When tetragonal YMg5 (space group P4/mmm) is calculated with r2SCAN, the spin-wave bandwidth is 462 meV. When tetragonal Sc2MgZr (space group P4mm) is calculated with r2SCAN, the spin-wave bandwidth is 579 meV.